ZnWSe4 in P2/c was studied in DFT-PBEsol, where its unit-cell volume equals 262.6 Å³, its number of formula units Z equals 2 and its volume per atom equals 21.88 Å³.
Within DFT-PBE, PdFePtNi in Pmmm, No. 47 is found to have a volume of the unit cell (Z = 1) of 54.55 Å³.
Within DFT-r2SCAN, In$_4$NAs$_2$Sb in P-4m2, No. 115 is found to have a volume of the unit cell (8 atoms) of 208.5 Å³.
SrMg$_2$ZnGe in I4mm, No. 107 was studied in DFT-r2SCAN, where its volume of the unit cell equals 234.3 Å³ and its number of formula units Z equals 2.